First-principles data

* AlSbTe3 (space group R3m): r²SCAN+rVV10 conventional cell volume (hexagonal axes, Z = 3) 498.6 Å³